First-principles data

compound & space group & system & method & result \\
\hline
monoclinic Mo$_3$Al$_2$Si$_4$ & C2, No. 5 & - & DFT-r2SCAN & shear modulus 147 GPa; Young's modulus 355 GPa; Poisson ratio 0.20; density 6.04 g/cm³; hydrostatic bulk modulus 199 GPa; universal anisotropy index 0.06 \\
LiF (100) [Fm-3m]/Bi$_{12}$SiO$_{20}$ (110) [I23] stack & - & - & r2SCAN+rVV10 & work of separation 0.372 J/m²; shortest distance across 2.00 Å; interface dipole 0.0123 eV \\
orthorhombic Hf$_6$TeSe$_3$ & Amm2, No. 38 & - & HSE12s & theoretical band gap 0.00 eV \\
tetragonal Mg$_3$Hg$_2$Te$_5$ & I-4m2, No. 119 & - & DFT-PBEsol & bulk modulus 38 GPa \\
α-quartz silica & - & interstitial copper diffusion, charge state +1 & DFT-r2SCAN & migration barrier (along [0 0 1]) 0.07 eV; upper bound on the migration barrier (in all three dimensions) 0.67 eV \\
K3Tl3SnO8 & R-3m & - & HSEsol & magnetic moment 0.00 μB per atom \\
Mg$_2$Si (111) [Fm-3m]/BeO (10-10) [P6$_3$mc] stack & - & - & r2SCAN+rVV10 & work of separation 0.60 J/m²; shortest distance across 2.18 Å; interface dipole 0.36 eV \\
CaLaCuSe2S & Cmcm & electrons & r2SCAN + spin-orbit coupling & Seebeck coefficient at 300 K (doping 1e+18 per cm³) -481 μV/K; Seebeck coefficient at 300 K (doping 1e+19 per cm³) -285 μV/K; Seebeck coefficient at 300 K (doping 1e+20 per cm³) -111 μV/K; Seebeck coefficient at 300 K (doping 1e+21 per cm³) -26 μV/K \\